Simulation summary

Cs₂NaFe₃O₆ in C2, #5 | r2SCAN meta-GGA | total magnetic moment: 0.00 μB per formula unit
Hf₂Ta₄Rh₅Ir₂Sb₇ in C2, #5 | MS2 | total magnetic moment: 0.00 μB per formula unit
SrAlH₄I in P4/n, #85 | r2SCAN+rVV10 | total magnetic moment: 0.00 μB per formula unit
Lu₂Bi₂Hf₃S₁₂ in P1, #1 | r2SCAN+rVV10 | total magnetic moment: 0.00 μB per formula unit